Calculated properties

## tetragonal YCa in No. 129
r²SCAN results
crystal density: 2.82 g/cm3